| Formula | Theory | Remark | log10 of the compensating charge concentration in cm⁻³ |
|---|---|---|---|
| ZnTe, doped with 10^17.65 cm⁻³ P, grown at 450 °C with anion share 0.35 | VASP (PBEsol) | an upper limit | 12 |
| 675 °C-annealed MoS<sub>2</sub> with a WS<sub>2</sub> content of 5% and tantalum doping of 10^20.6 cm⁻³ (growth conditions: 900 °C, anion share 0.85, 10^−4 bar hydrogen) | HSE06 defect energies with mass action | hydrogen from H2 or its compound with the anion, whichever gives it the lower chemical potential; an upper limit | 12 |
| silicon–germanium containing 5% germanium and 10^15.4 zinc atoms/cm³, grown at 700 °C in a hydrogen ambient of 10^0 bar | Our DFT code (r2SCAN) | an upper limit | 12 |
| WS<sub>2</sub>:Ta (N_Ta = 10^20.7 cm⁻³, T<sub>growth</sub> = 400 °C, anion share = 0) | Our DFT code (r2SCAN) | an upper limit | 12 |
| 450 °C-annealed ZnTe with a MgTe content of 5% and arsenic doping of 10^18 cm⁻³ (growth conditions: 500 °C, anion share 0, 10^−1 bar hydrogen) | VASP (PBEsol) | an upper limit | 12 |
| Si_(1−x)Ge_x (x = 40%) doped with 10^17.1 cm⁻³ Ga and grown at 475 °C | VASP (PBEsol with hybrid band edges) | an upper limit | 12 |
| gallium-doped silicon grown at 900 °C with a dopant concentration of 10^19.25 cm⁻³ | Our DFT code (r2SCAN) | an upper limit | 12 |